## Cs₂WCl₂F₄ in C2/m
r2SCAN+U+rVV10 results
n-type DOS effective mass: 16 m0
effective density of states in the conduction band at 300 K: 1.5e+21 cm⁻³
energy offset of the next same-spin conduction band: 0.95 eV
effective hole mass: 18 m0
density-of-states mass m_d* for holes: 13 m0
VB effective density of states at 300 K: 1.1e+21 cm⁻³

## Ti₂IrZn₅ in Pbam
DFT (r2SCAN) results
plasma frequency ω_p: 3.57 eV
RMS Fermi velocity: 3.81 ×10⁵ m/s
ρ_0λ product: 15.5 ×10⁻¹⁶ Ω m²
ħω_p,min: 2.00 eV
Drude plasma energy (maximum over directions): 5.17 eV
electrical resistivity times electron mean free path (ρ·λ) for transport along the best axis: 7.54 ×10⁻¹⁶ Ω m²

## Tl₂U₂Se₅ in Cmce
r2SCAN+rVV10 results
spontaneous magnetization: 0.19 T

## CoNiPt₂ in Cmmm
DFT (r2SCAN) results
μ_Co: 2.21 μ_B
μ_Ni: 1.00 μ_B
μ_Pt: 0.41 μ_B

## Ba₂HfTaO₆ in Fm3̄m, cesium dopant on a barium site, 1 in 8
r2SCAN+SOC results
energy of substitution: 1.5 eV

## Ba₂Au₄InSi₃ in P4̄m2
DFT (r2SCAN) results
main component V_zz of the EFG tensor at Ba: 4.42 ×10²¹ V/m²
EFG asymmetry (Ba): 0.42
magnitude of the Ba quadrupole coupling constant: 25.2 MHz
Ba NQR frequency ν_NQR (highest line): 13.0 MHz
main component V_zz of the EFG tensor at In: -8.45 ×10²¹ V/m²
EFG asymmetry (In): 0.00

## Nb3Rh in Pm-3n, neutral Rh vacancy, Rh-rich
DFT (r2SCAN) results
energy of formation: 4.7 eV

## Rh5SnAs in P4/mmm
DFT (r2SCAN) results
bare conduction-electron plasma energy E_p: 4.42 eV
minimum principal-axis bare plasma energy ħω_p,min: 4.33 eV
energy of the lowest-lying plasmon: 20.70 eV
Q_LSP (−ε′/ε″) at 633 nm: 0.05
total solar absorptance of an opaque surface: 36 %
daylight transmittance of a 10 nm film: 16 %